Simulation summary

Q: What does r²SCAN with HSE06 band edges give for Al on Si's site in BeCdSi2P4 (I-4) (site 2b at 0 0 0.5)?
A: The (0/−1) acceptor level above the valence band is 0.16 eV and the (0/−1) acceptor level below the conduction band is 1.90 eV.